Calculated properties

Crystal & Space group & System & Method & Bare plasma frequency from the r2SCAN functional, after any correction for spin-orbit effects [eV] \\
\hline
Mg$_3$TaIr$_4$ & #229 & spin-orbit: if heavy & the bands' velocities (r²SCAN, with PBEsol's spin-orbit correction) & 4.88 \\